First-principles data

Compound	Space group	Functional	Remark	Total magnetic moment per formula unit [μB]
Mn13V2O30	R-3, rhombohedral	r2SCAN+U+rVV10	the magnetic order is undecided	41.00
Tl2CdAs2Te5	R3m, rhombohedral	r2SCAN meta-GGA	-	0.00
Sc4SnTe4	C2/m, monoclinic	r2SCAN+rVV10	-	0.00
LiBa4Lu3H6O6	Im-3m, cubic	r2SCAN meta-GGA	-	0.00
Tb2Ni3Si5	Ibam, orthorhombic	r2SCAN meta-GGA	4f moments left out	0.00
Y2WN4	Pnma, orthorhombic	r2SCAN meta-GGA	-	0.00
Sc4TaN5	Immm, orthorhombic	r2SCAN+rVV10	-	0.00
MnSe2Br	C2/m, monoclinic	r2SCAN+rVV10	-	3.01
Ba2Sr2As2Te	P63/mmc	r2SCAN+rVV10	-	0.00
manganese phosphide	P63/mmc, hexagonal	GGA-PBEsol	not the ground state; doubtful: it relaxed to a cell whose proportions differ from the given one's by over 8%	1.15
Tl2CuCoO4	Fddd, orthorhombic	r2SCAN+U+rVV10	-	0.00
LiMnPO5	P-1, triclinic	GGA-PBEsol	-	0.00
Al3Se4	R-3m	r2SCAN+rVV10	-	0.00
Ru2RhGe3	P212121	r2SCAN meta-GGA	-	0.99
Pt3Au	P-3m1, trigonal	r2SCAN meta-GGA	the magnetic order is undecided	0.73
manganese germanium nitride	P63/mmc, hexagonal	HSE06 hybrid DFT	another spin order may be lower	3.00